Computed values

anisotropic Eliashberg theory in r2SCAN gives ordered Sr<sub>0.5</sub>Ca<sub>0.5</sub>Zn (No. 26) an anisotropic Eliashberg Tc with the r2SCAN functional (incl. SOC correction, if any) of 0.2 K.